First-principles data

In2TeS4 (I4/m), at 600 K | r²SCAN+rVV10 | third-order anharmonic force in classically sampled thermal configurations as a percent of the harmonic force: 25 | % of heat-carrying phonon scattering from 4ph processes: 17 | percentage contribution of tunneling to thermal conductivity: 9
hexagonal Nb<sub>3</sub>S<sub>4</sub> (P6<sub>3</sub>/m), 600 K | r2SCAN | third-order anharmonic force in classically sampled thermal configurations as a percent of the harmonic force: 21 | % of heat-carrying phonon scattering from 4ph processes: 6 | percentage contribution of tunneling to thermal conductivity: 4